r2SCAN with HSE06 band edges run on Ba3(VO)2(PO4)4 (space group P-1), substitutional W impurity at the vanadium site (W_V) (remark: further charges may be stable) finished: unpaired electrons (charge +1) = 0.00, unpaired electrons (charge 0) = 1
r2SCAN with HSE06 band edges run on BaGa(BO3)F2 (space group P63/m), vacancy on the B sublattice (VB) (remark: further charges may be stable) finished: unpaired electrons (charge +2) = 1, unpaired electrons (charge +1) = 0.00, unpaired electrons (charge -1) = 0.00, unpaired electrons (charge -3) = 0.00
r2SCAN with HSE06 band edges run on Mg2SiO4 (space group Cmc21), Cl on O's site, site 4a at 0 0.45 0.98 (remark: further charges may be stable) finished: unpaired electrons (charge +1) = 0.00, unpaired electrons (charge 0) = 1
r2SCAN with HSE06 band edges run on Na2BeSiO4 (space group P21/c), vacancy on the Na sublattice (VNa), site 4e at 0.26 0.68 0.14 (remark: further charges may be stable) finished: unpaired electrons (charge 0) = 1, unpaired electrons (charge -1) = 0.00